{"formula": "BaAuZnIn", "sg": "R3m", "xc": "DFT (r2SCAN)", "volume of the conventional unit cell (hexagonal axes, Z = 3) [Å³]": 333.8}
{"formula": "In4AlGaP2As4", "sg": "Cm", "xc": "DFT (r2SCAN)", "volume of the conventional unit cell [Å³]": 615.5, "number of formula units Z": 2, "volume per atom [Å³]": 25.65}